Computed values

formula & space group & case & functional & remark & result \\
\hline
AgMgCr4Se8 & F-43m & at 600 K & r²SCAN & - & frequency ω at which the normalized cumulative κ$_{L}$ reaches 50% 32 1/cm; frequency ω at which the normalized cumulative κ$_{L}$ reaches 90% 86 1/cm \\
CoSi$_{2}$Y$_{2}$ & C2/m, #12 & - & r2SCAN, with independent particles & - & 193 nm k value of the film 2.05; film RI at 193 nm 1.85; thickness for OD 3 at 193 nm 52 nm \\
GaRhRuZr & F$\bar{4}$3m, #216 & - & SCAN & - & near-Fermi-level density of states (DOS, window half-width ≈ 0.2 eV) 0.082 states/eV per atom \\
C10H8Br2CdN2 & C2/c & - & r2SCAN+rVV10 & - & V$_{zz}$(Br) -14.4 ×10²¹ V/m²; (V$_{xx}$ − V$_{yy}$)/V$_{zz}$ at the Br site 0.66; Br NQCC (absolute value) 107 MHz; highest ν$_{NQR}$(Br) 57.3 MHz \\
Sc$_{3}$SeTe$_{2}$ & P$\bar{3}$m1, #164 & -4.5% axial strain in the [0001] direction & MACE-MPA-0 (machine-learned potential) & without LO-TO splitting & highest optical phonon frequency at Γ 197 1/cm \\
FeMgO$_{10}$Ti$_{4}$ & Amm2, #38 & - & r2SCAN+U & - & maximum integrated spin magnetization within an atomic sphere 3.40 μ_B \\
CaMg$_{4}$Sn$_{2}$SrZn$_{2}$ & Amm2, #38 & - & DFT-LDA & doubtful: it includes the strain energy of another functional's geometry & heat of formation -0.34 eV/atom \\
BaK$_{2}$O$_{7}$Ta$_{2}$ & I4/mmm, #139 & in the K$_{2}$SrTa$_{2}$O$_{7}$ lattice & r²SCAN & - & calculated smallest direct gap 2.929 eV \\
C$_{2}$H$_{10}$F$_{10}$N$_{2}$Np$_{2}$ & C2/c, #15 & - & r2SCAN+rVV10 shifted to the HSE06 gap & - & refractive index along the b axis at 589 nm 1.60; n (λ = 589 nm, E nearly ⊥ bc) 1.60; n(589 nm) at 3° from c 1.61 \\
Au$_{4}$MnPd$_{15}$ & P4/mmm, #123 & - & r²SCAN & - & PDOS(E$_{F}$) of manganese 3d orbitals per eV per atom of Mn 0.12; PDOS(E$_{F}$) of palladium 4d orbitals per eV per atom of Pd 1.07; PDOS(E$_{F}$) of gold 5d orbitals per eV per atom of Au 0.16 \\
BaCu4Ga2 & I4/mcm & - & r²SCAN & - & density of states at the Fermi level 0.49 per eV per atom \\
Au$_{2}$Ti & I4/mmm, #139 & substitutional Mn impurity at the Ti site, substitution level 1/9 & BLYP & doubtful: it includes the strain energy of another functional's geometry & substitution energy 0.80 eV \\